Calculated properties

PBEsol + spin-orbit coupling gives Sc2Ir5P2 in P4/mmm a ρa(300 K) of 26 μΩ cm and a resistivity parallel to c at 300 K of 38 μΩ cm.